First-principles data

Compound, Space group, Theory, Remark, top zone-centre optical mode [cm-1]
Ir6Ge2Si, #189, DFT-PBEsol, without LO-TO splitting, 335
Sr(OH)2·H2O, #26, r2SCAN+rVV10, without LO-TO splitting, 3776
BaZn2O3 (barium zinc oxide), #36, DFT-r2SCAN, without LO-TO splitting, 580
CdGeN2, Pna21, r2SCANh, without LO-TO splitting, 825